| Compound | Symmetry | System | Functional | Mean atomic volume [Å³/atom] |
|---|---|---|---|---|
| MoRb3N3 | No. 12 | - | HSE06 hybrid DFT | 22.6 |
| Pb3AuBa | No. 107 | - | DFT (PBEsol) | 30.9 |
| AlAuS2 | No. 13 | - | HSE06 hybrid DFT | 18.8 |
| RuAl2 | Fddd | -1% biaxial strain in the (100) plane | r²SCAN+SOC | 13.5 |